SrCN2 (strontium cyanamide) (#140) by r2SCAN+rVV10 → cell volume V (16 atoms) 219.8 Å³
As5AlN3P3 (#156) by DFT-HSE06 → unit cell volume 256.7 Å³, number of atoms in the cell 12